{"formula": "MoPtAl2", "sg": "P4/mmm, tetragonal", "xc": "DFT (r2SCAN)", "volume of the unit cell (4 atoms) [Å³]": 58.37}
{"formula": "C14H19N3O3", "sg": "P-1, triclinic", "xc": "r²SCAN+rVV10", "cell volume V (78 atoms) [Å³]": 667.7}
{"formula": "Y2ScHf3Ir6", "sg": "Immm", "xc": "DFT-PBEsol", "volume of the unit cell (24 atoms) [Å³]": 423.0}
{"formula": "GaAlAsSb", "sg": "R3m, rhombohedral", "xc": "DFT-PBEsol", "cell volume (hexagonal axes) [Å³]": 310.5, "number of formula units Z": 3}
{"formula": "Ba8AsN2", "sg": "C2/m, monoclinic", "xc": "r²SCAN+rVV10", "cell volume V [Å³]": 1168, "number of atoms in the cell": 22}
{"formula": "AgIr2Cu21", "sg": "P2/m, monoclinic", "xc": "DFT (r2SCAN)", "unit cell volume [Å³]": 287.8, "number of formula units Z": 1, "volume per atom [Å³]": 11.99}
{"formula": "InGaSbAs", "sg": "R3m, rhombohedral", "xc": "DFT-PBEsol", "unit cell volume (hexagonal axes) [Å³]": 340.2, "number of atoms in the cell": 12, "volume per atom [Å³]": 28.35}
{"formula": "Mn2Pd", "sg": "C2/m, monoclinic", "xc": "DFT (r2SCAN)", "volume of the conventional unit cell (12 atoms) [Å³]": 176.5}
{"formula": "sodium thioantimonite", "sg": "R3c, rhombohedral", "xc": "DFT-PBEsol", "unit cell volume (hexagonal axes) [Å³]": 942.8, "number of formula units Z": 6}
{"formula": "ZrMoN2", "sg": "P-6m2", "xc": "PET-OMat-S (machine-learned potential)", "cell volume V [Å³]": 43.78, "number of atoms in the cell": 4, "volume per atom [Å³]": 10.95}
{"formula": "Zr2TiS2Se4", "sg": "P-3m1, trigonal", "xc": "rev-vdW-DF2", "unit cell volume (9 atoms) [Å³]": 205.8}
{"formula": "Sr2CdGe2OS6", "sg": "P-421m", "xc": "rev-vdW-DF2", "unit cell volume [Å³]": 577.2, "number of atoms in the cell": 24}